DFT results

| Formula | Space group | Case | Method | Result |
|---|---|---|---|---|
| orthorhombic PtLa$_{4}$Se$_{3}$ | Cmmm | - | PET-OMAD-S (machine-learned potential) | lowest Γ-point phonon frequency excluding acoustic modes (imaginary reported as negative) 37.92 cm-1 |
| trigonal Cd$_{2}$MgSe$_{3}$ | P$\bar{3}$m1 | - | DFT-PBEsol | lowest Γ-point phonon frequency excluding acoustic modes (imaginary reported as negative) 46.68 cm-1 |
| Sc2PC | R-3m | - | MACE-MPA-0 (machine-learned potential) | lowest Γ-point phonon frequency excluding acoustic modes (imaginary reported as negative) 201.2 cm-1 |
| monoclinic ordered Ba$_{0.5}$Sr$_{0.5}$Pb$_{2}$Te$_{3}$ | C2/m | -1.2% uniaxial strain along [010] | DFT-PBEsol | lowest Γ-point phonon frequency excluding acoustic modes (imaginary reported as negative) 32.66 cm-1 |
| tetragonal Zn$_{2}$TiSi | P4/mmm | +1% biaxial strain in the (001) plane | DFT (LDA) | lowest Γ-point phonon frequency excluding acoustic modes (imaginary reported as negative) 157.6 cm-1 |
| monoclinic Al$_{3}$CuIrMo | P2/m | - | SevenNet-0 (machine-learned potential) | lowest Γ-point phonon frequency excluding acoustic modes (imaginary reported as negative) 76.13 cm-1 |
| TiCu3 | Pmmn | - | EAM (force field) | lowest Γ-point phonon frequency excluding acoustic modes (imaginary reported as negative) 72.38 cm-1 |
| rhombohedral ordered Mg$_{0.4}$Hg$_{0.6}$Se$_{0.6}$Te$_{0.4}$ | R3m | -1.5% biaxial strain in the (0001) plane | DFT-PBEsol | lowest Γ-point phonon frequency excluding acoustic modes (imaginary reported as negative) 15.96 cm-1 |
| trigonal Ga$_{3}$BN$_{2}$P$_{2}$ | P3m1 | - | DFT-PBEsol | lowest Γ-point phonon frequency excluding acoustic modes (imaginary reported as negative) 68.86 cm-1 |
| cubic CdPt$_{3}$ | Pm$\bar{3}$m | on the lattice of Pt3In | AM05 | lowest Γ-point phonon frequency excluding acoustic modes (imaginary reported as negative) 115.2 cm-1 |
| triclinic C$_{28}$H$_{26}$Sn$_{2}$ | P$\bar{1}$ | - | SevenNet-0+D3(BJ) (machine-learned potential) | lowest Γ-point phonon frequency excluding acoustic modes (imaginary reported as negative) 18.51 cm-1 |
| monoclinic AgCu$_{3}$Ba$_{2}$O$_{4}$ | C2/m | +2% uniaxial strain along [010], other dimensions held | DFT-PBEsol | lowest Γ-point phonon frequency excluding acoustic modes (imaginary reported as negative) 30.31 cm-1; ε$_{∞}$ (isotropic average) 6.178; zero-frequency electronic refractive index (directional average) 2.486 |
| rhombohedral ordered AgSn$_{0.5}$Ge$_{0.5}$Br$_{3}$ | R3 | -4.5% uniaxial strain along [0001], other dimensions held | PET-MAD-S 1.6+D3(BJ) (machine-learned potential) | lowest Γ-point phonon frequency excluding acoustic modes (imaginary reported as negative) 17.13 cm-1 |
| monoclinic ordered In$_{0.5}$Ga$_{0.25}$Al$_{0.25}$P$_{0.75}$Sb$_{0.25}$ | Cm | -2% biaxial strain in the (001) plane | DFT-PBEsol | lowest Γ-point phonon frequency excluding acoustic modes (imaginary reported as negative) 51.81 cm-1 |
| cubic In$_{4}$PBi$_{3}$ | P$\bar{4}$3m | on the lattice of In4AsBi3 | DFT-PBEsol | lowest Γ-point phonon frequency excluding acoustic modes (imaginary reported as negative) 27.97 cm-1 |
| Ca2PbBr6 | C2/m | +2.4% biaxial strain in the (001) plane | rVV10 | lowest Γ-point phonon frequency excluding acoustic modes (imaginary reported as negative) 13.05 cm-1 |